Computed values

r2SCAN predicts that Mg3Ba2Si4 [C2/m, no. 12] has a mean E_vac for a set of vacancies of 1.04 eV.
HSE06 predicts that Pa2O5 [R-3m, no. 166] has a V/N of 13.4 Å3/atom.
r2SCAN gives InPd2Mg [Cmcm, no. 63] a magnitude of C_Q(Pd) of 19.6 MHz, a highest ν_NQR(Pd) of 5.18 MHz, an indium electric field gradient (V_zz) of 1.87 ×10²¹ V/m², a η_Q(In) of 0.40, a magnitude of C_Q(In) of 34.9 MHz and a highest ν_NQR(In) of 5.74 MHz.
r²SCAN + spin-orbit coupling gives Ca6P2NCl3 [C2/m, no. 12] a SOC-induced valence-band spin splitting of 0.00 meV, a spin-splitting coefficient α_VB of 0.00 eV Å, a conduction band spin-splitting energy of 0.00 meV and a conduction-band spin-splitting coefficient α of 0.00 eV Å.